C18H36N8O8S2 (#2)
functional: r²SCAN+rVV10
electron effective mass m*: 4.50 m0